Simulation summary

Compound & Space group & Case & Method & Work function [eV] \\
\hline
C$_{4}$Nb$_{2}$Ti$_{3}$(001) surface & C2/m & 6.5 Å film & PBEsol & 3.5 \\
Co$_{2}$FeGe$_{2}$(101) surface & Pmma & outermost layer a half layer of Ge, subsurface Ge and Co & r²SCAN & 4.7 \\
Ti3Ga & Pmmn & (100) surface, 9.2 Å film & HSE06 & 4.4 \\
Hf$_{2}$N$_{2}$Te(0001) surface & P-3m1 & - & r²SCAN+rVV10 & 5.0 \\
CuIr$_{2}$O$_{6}$(101) surface & P4$_{2}$/mnm & outermost layer a half layer of Cu, subsurface O & r²SCAN & 6.4 \\
MgSb$_{2}$Sn$_{2}$(100) surface & Cmc2$_{1}$ & 9.5 Å film & r²SCAN & 4.0 \\
Al$_{7}$Au$_{3}$Dy(0001) surface & R-3c & outermost layer 3 Al, subsurface Au$_{3}$Al & r²SCAN & 4.3 \\
BaTl$_{2}$(10-12) surface & P6$_{3}$/mmc & outermost layer Tl, subsurface Tl and 2 Ba & r²SCAN & 2.8 \\
Se$_{4}$Zr$_{3}$(110) surface & C2/m & 10.4 Å film & vdW-DF3-opt2 & 4.4 \\
Fe$_{6}$Ge$_{6}$Nb(10-11) surface & P6/mmm & outermost layer 2 Ge, subsurface 3 Fe & r²SCAN & 4.6 \\
β-O$_{2}$Pt(001) surface & - & 7.9 Å film & r²SCAN & 5.8 \\
Fe$_{4}$Hf$_{5}$Mn(110) surface & P4/mmm & 8.8 Å film & r²SCAN & 4.5 \\
Cr2SiB2 & Cmmm & (010) surface, no spin & r²SCAN & 4.8 \\
Sc2TaB6 & P6/mmm & (10-10) surface & r²SCAN & 3.8 \\
Ir$_{3}$Mn(0001) surface & P6$_{3}$/mmc & - & r²SCAN & 5.1 \\
GeSc$_{5}$Se$_{5}$(001) surface & C2/m & - & r²SCAN & 4.3 \\
Ta3V5N10 & Cmcm & (512) surface & r²SCAN & 4.4 \\
Cu$_{2}$GeTe$_{4}$Zn(101) surface & I-4 & outermost layer a half layer of Cu, subsurface Te, Cu, Te and Ge & r²SCAN+rVV10 & 4.9 \\
Ni3Zn & I4/mmm & (112) surface & r²SCAN & 4.9 \\
Al$_{3}$Fe$_{2}$(001) surface & I4/mmm & 21.4 Å film & PBEsol & 3.3 \\
pyrochlore Lu$_{2}$O$_{7}$V$_{2}$(331) surface & - & outermost layer O, subsurface O and Lu$_{3}$VO$_{4}$ & r²SCAN & 4.5 \\
GeP$_{2}$Ru$_{3}$Sc$_{3}$(11-21) surface & P-62m & outermost layer 2 P, subsurface 2 Sc & r²SCAN & 4.1 \\